Calculated properties

MoNiRu2 (space group P-6m2) / PET-OMAD-S (machine-learned potential) / volume per atom 13.2 Å^3/atom
HfN2Zr (space group P4/mmm) / DFT (PBEsol) / volume per atom 11.6 Å^3/atom